We ran Boltzmann equation in r²SCAN+U on AlCrO3 [R3c] (temperature: 300) and found that its r2SCAN+U BTE mode-averaged phonon linewidth normalized by frequency at room temperature is 0.64 % and its proportion of κ_lat due to intermode phonon tunnelling at room temperature (Boltzmann transport, r²SCAN+U) is 0.95 %.

We ran Boltzmann equation in r²SCAN+U on ZnCoFe4O8 [R3m] (temperature: 300, grain: 50) and found that its r2SCAN+U BTE mode-averaged phonon linewidth normalized by frequency at room temperature is 1.89 % and its proportion of κ_lat due to intermode phonon tunnelling at room temperature (Boltzmann transport, r²SCAN+U) is 2.91 %.

We ran Boltzmann equation in r²SCAN+U on Mn₄B₆O₁₃ [I4̄3m] (temperature: 300) and found that its r2SCAN+U BTE mode-averaged phonon linewidth normalized by frequency at room temperature is 1.03 %.